DFT results

RbLi2(BH4)3 [P6_222]
functional: HSE06
calculated band gap: 7.64 eV

Ba2(PO4)I [P2_1/c]
functional: HSE06
calculated band gap: 5.48 eV

CaLaIrPt [Amm2]
functional: LDA
calculated band gap: 0.00 eV

K2LiSb3O9 [C2/c]
functional: HSE06
calculated band gap: 3.24 eV